DFT results

## KSi2N3 (space group Cmc21)
a search for hops corrected in HSE06 (with a learned potential, which alone relaxed some or all structures) results
copper interstitial migration energy along the most favorable pathway (HSE06): 1.018 eV